Calculated properties

compound	symmetry	functional	remark	maximum Gamma-point phonon wavenumber with the LO-TO correction [cm^-1]	observed
KPb2Cl5	P21/c	BLYP	-	211	-
rock-salt AgF	Fm-3m	optB86b-vdW	the same as without the splitting, since it is a metal in optB86b-vdW	186	zone-centre LO phonon 9.6 THz, or 320 cm⁻¹ (NaCl structure)